Calculated properties

* Sc<sub>3</sub>MnPb<sub>2</sub> (space group P-3m1): LDA magnetization M 0.34 μB per atom
* YZnPO (space group R-3m): r2SCAN magnetization M 0.00 μB per atom
* Ti<sub>5</sub>O<sub>8</sub> (space group C2/m): r2SCAN magnetization M 0.00 μB per atom
* LaPd<sub>3</sub>S<sub>4</sub> (space group Pm-3n): r2SCAN magnetization M 0.00 μB per atom
* Chevrel-phase SrMo<sub>6</sub>S<sub>8</sub>: r2SCAN magnetization M 0.12 μB per atom
* Dy<sub>3</sub>GaS<sub>6</sub> (space group Cmc2<sub>1</sub>): r²SCAN+rVV10 (remark: 4f moments left out) magnetization M 0.00 μB per atom
* ZrCuSn (space group Pnma): r²SCAN+rVV10 magnetization M 0.00 μB per atom
* SnV<sub>2</sub>S<sub>5</sub>Te (space group P3m1), with the lattice vectors of SnMo<sub>2</sub>S<sub>5</sub>Te: LDA magnetization M 0.13 μB per atom
* LiFe<sub>6</sub>Ge<sub>4</sub> (space group R-3m): r2SCAN magnetization M 0.00 μB per atom
* Na<sub>2</sub>CaAu<sub>2</sub> (space group P4<sub>2</sub>/mnm): r2SCAN magnetization M 0.00 μB per atom
* Mo<sub>2</sub>CrB<sub>2</sub> (space group Immm): r2SCAN magnetization M 0.03 μB per atom
* SrCa2Ni9 (space group R-3m): r2SCAN magnetization M 0.26 μB per atom